Calculated properties

stack with a mixed oxide of tantalum (75%) and aluminum (25%) between amorphous SiO₂ and amorphous HfO₂ by DFT (r2SCAN) (remark: a learned potential made the glass) -> threshold shift 0.017 V, added thickness 2.98 Å, energy per cation from its crystalline oxide 0.261 eV